Calculated properties

C15 Fe2Zr (space group Fd-3m) by RPBE => net magnetic moment 1.07 μB per atom [experimental value: saturation moment per atom 1.07 μB (C15)]
Zn5Au8Mn (space group I-4) by r2SCAN => net magnetic moment 0.00 μB per atom
Ti5Si3 (space group P63/mcm) by r2SCAN+rVV10 => net magnetic moment 0.00 μB per atom
Fe3N2 (space group R-3c), spins parallel by PBEsol+SOC => net magnetic moment 0.26 μB per atom